First-principles data

Na2FePdO4 in P2/m was studied in r²SCAN+U, where its total magnetic moment equals 0.00 μB per formula unit.
tetragonal BaCu4O4 in #125 was studied in r²SCAN (remark: the magnetic order is undecided), where its total magnetic moment equals 2.00 μB per formula unit.
tetragonal NdPaO4 in #141 was studied in r²SCANh (remark: 4f moments left out), where its total magnetic moment equals 0.00 μB per formula unit.
Within r²SCAN+rVV10, KSbTe2 in Fdd2 is found to have a total magnetic moment of 0.00 μB per formula unit.
tetragonal TaMo2O6 in #102 was studied in r²SCAN+U, where its total magnetic moment equals 0.00 μB per formula unit.
Within PBEsol+SOC, tetragonal Ba2Ni3Sb2O2 in #139 (remark: doubtful; another spin order may be lower) is found to have a total magnetic moment of 0.63 μB per formula unit.
Within MS2, NaRuF6 in R-3 (remark: other calculations of this phase find no net moment) is found to have a total magnetic moment of 3.00 μB per formula unit.
Within r²SCAN+rVV10, Mg3NTe2 in P-3m1 is found to have a total magnetic moment of 0.00 μB per formula unit.